Q: What does r²SCAN give for tetragonal O4Pd2Y [I4_1/a] (partner: sapphire(0001))?
A: The r2SCAN work of adhesion Wad to α-Al₂O₃(0001) is 1.90 J m⁻² and the W_adh/(2γ_film) on a sapphire(0001) substrate calculated with r²SCAN is 0.57.